Simulation summary

CaCl6InTl in P-31c
functional: r2SCAN+rVV10 shifted to the HSE06 gap
direct absorption onset at α = 1 μm⁻¹: 4.31 eV
computed onset–gap separation (E_onset − E_gap): 0.11 eV
direct absorption onset at α = 10 μm⁻¹: 4.54 eV
linear absorption coefficient (direct transitions, 589 nm): 0.00 per μm
η_max of an ideal 0.5 μm thick solar cell (direct transitions only): 0.0 %

AlSnV4 in Cmmm
functional: LDA
mean atomic volume: 14 A^3/atom

Ti2RuGa2 in P4/mbm
functional: r2SCAN
solar energy absorption of an opaque layer: 42 %
luminous transmittance T_lum for a 10 nm thin film: 15 %
bandwidth of hyperbolic dispersion: 0.00 eV
mean interband ε″ (800–2500 nm): 38

Al3Hf3Pd2Pt in P-6
functional: r2SCAN
mean atomic volume: 17 A^3/atom